{"formula": "AgMg2Ca", "sg": "Cmcm, orthorhombic", "xc": "r2SCAN, harmonic, at constant volume", "r²SCAN-calculated harmonic lattice heat capacity C_v at 298 K [J/(mol K)]": 95.2}
{"formula": "AlBe3Pd4", "sg": "P4/mmm, tetragonal", "case": "element: Be", "xc": "a learned potential, harmonic, on a structure that the potential relaxed and DFT didn't", "upper-to-lower edge frequency ratio of the lowest phonon band gap (machine-learning potential, 1 if no gap)": 1, "E_ZP (ML potential) [meV per atom]": 46.5, "S_vib (298 K, MLIP) [J/(mol K)]": 204.8, "centroid of the Be partial VDOS from a machine-learned force field (MLFF) [cm^-1]": 382, "one-dimensional root-mean-square displacement of beryllium at 298 K (MLIP) [angstrom]": 0.092}
{"formula": "NbP", "sg": "I4_1md, tetragonal", "xc": "DFT (PBEsol)", "lowest zone-centre optic mode frequency (negative when imaginary) [cm^-1]": 187.6, "mean linear expansion coefficient α at 300 K [ppm/°C]": 5.230, "thermodynamic Grüneisen parameter γ_th at 300 K": 1.390, "constant-pressure heat capacity (Cp) at 300 K [J/(mol K)]": 42.76, "entropy at 298.15 K [J/(mol K)]": 41.74}
{"formula": "Mg8Pb3Ge", "sg": "Pm-3m", "xc": "PET-OMAD-S (machine-learned potential)", "mean linear expansion coefficient α at 300 K [ppm/°C]": 16.42, "thermodynamic Grüneisen parameter γ_th at 300 K": 1.184, "constant-pressure heat capacity (Cp) at 300 K [J/(mol K)]": 288.8, "entropy at 298.15 K [J/(mol K)]": 436.8}
{"formula": "La2ThO5", "sg": "R-3m", "case": "element: Th", "xc": "PBEsol, harmonic", "top-to-bottom frequency ratio of the lowest-lying gap in the PBEsol phonon spectrum (1 when there is no gap)": 1, "E_ZPE from PBEsol phonons [meV per atom]": 50.7, "harmonic lattice entropy at 298 K from PBEsol phonons [J/(mol K)]": 196.0, "harmonic C_v(298 K) from PBEsol [J/(mol K)]": 168.8, "PBEsol thorium phonon band center [cm^-1]": 134, "PBEsol rms displacement of Th along one axis at 298 K [angstrom]": 0.059}
{"formula": "YLuCo6B4", "sg": "P6/mmm", "xc": "PET-OMAD-S (machine-learned potential)", "mean linear expansion coefficient α at 300 K [ppm/°C]": 9.668, "thermodynamic Grüneisen parameter γ_th at 300 K": 1.850, "constant-pressure heat capacity (Cp) at 300 K [J/(mol K)]": 252.2, "entropy at 298.15 K [J/(mol K)]": 277.1}
{"formula": "Sc3BSn", "sg": "Pm-3m, cubic", "xc": "PET-OMAD-S (machine-learned potential)", "lowest zone-centre optic mode frequency (negative when imaginary) [cm^-1]": 127.0, "mean linear expansion coefficient α at 300 K [ppm/°C]": 8.437, "thermodynamic Grüneisen parameter γ_th at 300 K": 1.145, "constant-pressure heat capacity (Cp) at 300 K [J/(mol K)]": 109.95, "entropy at 298.15 K [J/(mol K)]": 139.50}
{"formula": "NiWB2", "sg": "Pnma, orthorhombic", "case": "element: Ni", "xc": "r2SCAN, harmonic", "edge wavenumber ratio ν_high/ν_low for the first gap in the r2SCAN lattice vibration spectrum (1 in the absence of a gap)": 1.13, "zero-point energy (ZPE) calculated with r2SCAN [meV per atom]": 74.1, "vibrational contribution to the entropy at 298 K using the r²SCAN functional [J/(mol K)]": 72.0, "r2SCAN Ni-projected mean phonon frequency ⟨ω⟩ [cm^-1]": 255, "Ni-sublattice mean force constant at the r2SCAN level [N/m]": 257, "RMS displacement of Ni along one axis at 0 K (r2SCAN) [angstrom]": 0.0356}
{"formula": "CuPt-ordered In2PAs", "sg": "R3m", "xc": "DFT (PBEsol)", "lowest zone-centre optic mode frequency (negative when imaginary) [cm^-1]": 46.81, "mean linear expansion coefficient α at 300 K [ppm/°C]": 5.170, "thermodynamic Grüneisen parameter γ_th at 300 K": 0.654, "constant-pressure heat capacity (Cp) at 300 K [J/(mol K)]": 93.20, "entropy at 298.15 K [J/(mol K)]": 141.80}
{"formula": "defect chalcopyrite Ga2CdS4", "sg": "I-4, tetragonal", "measured": "heat capacity 162 J/(mol K) (300 K), standard entropy 226.1 J/(mol K) (298 K, heat capacity integration)", "xc": "DFT (PBEsol)", "lowest zone-centre optic mode frequency (negative when imaginary) [cm^-1]": 81.34, "mean linear expansion coefficient α at 300 K [ppm/°C]": 7.846, "thermodynamic Grüneisen parameter γ_th at 300 K": 0.576, "constant-pressure heat capacity (Cp) at 300 K [J/(mol K)]": 157.85, "entropy at 298.15 K [J/(mol K)]": 213.43}
{"formula": "fcc PdH", "xc": "a learned potential, harmonic, on a structure that the potential relaxed and DFT didn't", "upper-to-lower edge frequency ratio of the lowest phonon band gap (machine-learning potential, 1 if no gap)": 1, "E_ZP (ML potential) [meV per atom]": 44.7, "S_vib (298 K, MLIP) [J/(mol K)]": 55.4}
{"formula": "InNdS2", "sg": "Fd-3m, cubic", "xc": "PBEsol, harmonic, at constant volume", "harmonic C_v(298 K) from PBEsol [J/(mol K)]": 95.6}
{"formula": "rocksalt TiN", "case": "at 7.5 GPa", "measured": "TiN (Fm-3m) at ambient pressure: linear thermal expansion coefficient 9.4 10⁻⁶/K (mean), standard entropy 7.24 cal/(mol K) (298 K, nonstoichiometric compound); TiN (rock-salt, Fm-3m) at ambient pressure: heat capacity 37.07 J/(mol K) (298 K)", "xc": "PET-OMAD-S (machine-learned potential)", "mean linear expansion coefficient α at 300 K [ppm/°C]": 5.007, "thermodynamic Grüneisen parameter γ_th at 300 K": 1.334, "constant-pressure heat capacity (Cp) at 300 K [J/(mol K)]": 36.08, "entropy at 298.15 K [J/(mol K)]": 29.40}
{"formula": "B32 GaLi", "xc": "PET-OMAD-S (machine-learned potential)", "lowest zone-centre optic mode frequency (negative when imaginary) [cm^-1]": 171.1, "mean linear expansion coefficient α at 300 K [ppm/°C]": 30.74, "thermodynamic Grüneisen parameter γ_th at 300 K": 1.622, "constant-pressure heat capacity (Cp) at 300 K [J/(mol K)]": 47.04, "entropy at 298.15 K [J/(mol K)]": 59.28}
{"formula": "cubic BP", "measured": "linear thermal expansion coefficient 3.65 10⁻⁶/K (zincblende), heat capacity 29.6 J/(mol K) (cubic), standard entropy 26.8 J/(mol K) (zincblende, 298.15 K)", "xc": "PET-OMAD-S (machine-learned potential)", "mean linear expansion coefficient α at 300 K [ppm/°C]": 2.765, "thermodynamic Grüneisen parameter γ_th at 300 K": 0.610, "constant-pressure heat capacity (Cp) at 300 K [J/(mol K)]": 30.26, "entropy at 298.15 K [J/(mol K)]": 21.52}
{"formula": "TaYSe4", "sg": "P2/c, monoclinic", "xc": "DFT (PBEsol)", "lowest zone-centre optic mode frequency (negative when imaginary) [cm^-1]": 42.72, "mean linear expansion coefficient α at 300 K [ppm/°C]": 7.817, "thermodynamic Grüneisen parameter γ_th at 300 K": 0.960, "constant-pressure heat capacity (Cp) at 300 K [J/(mol K)]": 144.24, "entropy at 298.15 K [J/(mol K)]": 232.92}